Computed values

- Al6N5As (R3, rhombohedral), -1% (0001) biaxial strain: r²SCAN calculated energy band gap 2.87 eV
- BaGaCuS3 (Cmcm): r²SCAN volumetric mass density 4.909 g cm⁻³, mean nearest-neighbour (NN) spacing 2.470 Å, cell parameter a 3.825 Å, b-axis lattice constant 13.12 Å, unit cell dimension c 9.890 Å, mean bond length between the Ga site and its 6 nearest neighbours 2.554 Å
- MgZrCu3 (Cmcm, orthorhombic): r²SCAN electric field gradient Vzz at Mg 0.12 ×10²¹ V/m², (Vxx − Vyy)/Vzz at the Mg site 0.07, magnitude of the Mg quadrupole coupling constant 0.569 MHz, highest ν_NQR(Mg) 0.171 MHz, electric field gradient Vzz at Zr 5.83 ×10²¹ V/m², (Vxx − Vyy)/Vzz at the Zr site 0.12
- CaYPt4Sn2 (P-6m2, hexagonal): r²SCAN (remark: metallic, and in good metals electrons carry most of the heat) bulk/shear modulus ratio 2.45, longitudinal wave velocity 3.88 km s⁻¹, transverse sound velocity 1.99 km s⁻¹, mean sound velocity vm 2.23 km s⁻¹, Debye temp. 244 K, lower limit of lattice thermal conductivity 0.59 W/m-K
- ZrTiSe4 (P2/m): DFT-LDA D(E) averaged from about 0.2 eV below to about 0.2 eV above EF 0.256 states/eV per atom
- CdSbP (C2, monoclinic), conduction-band electrons: HSE06+SOC maximum power factor per unit relaxation time (PF/τ) at room temperature 4.5 ×10¹⁰ W/(m K² s), maximum power factor per unit relaxation time (PF/τ) at 600 K 15 ×10¹⁰ W/(m K² s), maximum power factor per unit relaxation time (PF/τ) at 900 K 30 ×10¹⁰ W/(m K² s)
- FeSc2PuO8 (Cmmm, orthorhombic): r2SCAN+U electric field gradient Vzz at Fe -9.49 ×10²¹ V/m², (Vxx − Vyy)/Vzz at the Fe site 0.52, electric field gradient Vzz at Sc -2.77 ×10²¹ V/m², (Vxx − Vyy)/Vzz at the Sc site 0.70, magnitude of the Sc quadrupole coupling constant 14.8 MHz, highest ν_NQR(Sc) 3.00 MHz
- LiZr2(PO4)3 (R-3c): r²SCAN electric field gradient Vzz at Li 0.00 ×10²¹ V/m², electric field gradient Vzz at Zr -1.16 ×10²¹ V/m², (Vxx − Vyy)/Vzz at the Zr site 0.00, magnitude of the Zr quadrupole coupling constant 4.94 MHz, highest ν_NQR(Zr) 1.48 MHz, electric field gradient Vzz at P 0.67 ×10²¹ V/m²
- Cu2ZrSe3 (C2/m): HSE calculated energy band gap 1.00 eV
- Ba2PtCu3Sb4 (P-4m2, tetragonal): r²SCAN D(EF) 0.40 per eV per atom
- La2NiMnO6 (P21/c): r2SCAN+U b-axis hole mass mh,b 0.75 m0, hole mass along the a-axis 0.80 m0, out-of-plane hole effective mass (⊥ ab) 2.8 m0
- AuCoO2 (P63/mmc, hexagonal), Zn_Co, substituted fraction x = 1/8: vdW-DF-cx (remark: doubtful: the moment doesn't fit the electron count, so bands are partly filled on this k-mesh) net spin magnetisation per cell 0.701 Bohr magnetons, highest spin moment of any atom 0.078 Bohr magnetons
- SnBrF (P212121, orthorhombic): r²SCAN ΔEf -1.64 eV atom⁻¹
- Cu3NCl2I (Pm, monoclinic): DFT-LDA mean atomic volume 18.8 Å³/atom
- germanium dioxide (GeO2) (P21, monoclinic): HSE06+BSE Eb (lowest direct exciton) 1.043 eV, n at 589 nm including e–h interaction 1.745; vs experimental value: GeO2 (amorphous): refractive index = 1.616 (at 589 nm)
- K2USb2Se6 (C2/m, monoclinic): r2SCAN+rVV10 K 3p orbital occupancy per atom 6.0, barycentre of the filled part of the K 3p band referenced to the valence band edge Ev -14.14 eV, U 6d orbital occupancy per atom 2.4, U 5f orbital occupancy per atom 2.9, barycentre of the filled part of the U 5f band referenced to the valence band edge Ev -0.67 eV, Sb 5s orbital occupancy per atom 1.9
- NiIr3Ga3 (Cmmm, orthorhombic): r²SCAN average atomic basin volume of nickel from Bader analysis 11.7 Å^3, average atomic basin volume of iridium from Bader analysis 18.0 Å^3, average atomic basin volume of gallium from Bader analysis 11.9 Å^3
- LiCd2GaTe4 (I-42m): PET-OMAD-S (machine-learned potential) lowest q = 0 optical phonon frequency ν_opt (minus sign if imaginary) 40.76 cm⁻¹
- CoRh6Pt2 (C2/m, monoclinic): r²SCAN average QTAIM charge of Co 0.61 e, average QTAIM charge of Rh 0.03 e, average QTAIM charge of Pt -0.38 e
- Ga2CrMoO6 (C2/c, monoclinic): r2SCAN+U and HSE06 band center of the strongest IR absorption 461 cm⁻¹, IIR of the strongest band 1341 km/mol, total IR intensity 6671 km/mol, maximum polar-mode LO frequency ωLO 779 cm⁻¹
- Ti2VAlC2 (P63mc): GGA-PBEsol mean atomic volume 11.8 Å³/atom
- cubic magnesium arsenide (Ia-3, cubic), Ge_As, lattice site 8a (0 0 0), growth environment most favourable for its incorporation: r2SCAN with HSE06 band edges E_form (EF at midgap) 1.05 eV
- MnCr2Se2S2 (F-43m, cubic): r²SCAN frequency of the highest phonon mode 350 cm⁻¹, arithmetic mean of the phonon frequencies 209 cm⁻¹, equivalent Debye temperature for the first phonon frequency moment 400 K, maximum phonon gap width Δω_max 10 cm⁻¹, ZPE 38.8 meV/atom, cv at 298 K 0.417 kJ/(kg K)
- V2O3F (Amm2): r2SCAN+U shifted to the HSE06 gap refractive index in the long-wavelength limit 2.53, high-frequency dielectric constant 6.38, n(589 nm) 3.56, zero-frequency electronic birefringence Δn(0) 0.231, birefringence Δn at 589 nm 0.766, direct absorption edge (α = 1 μm⁻¹) 2.10 eV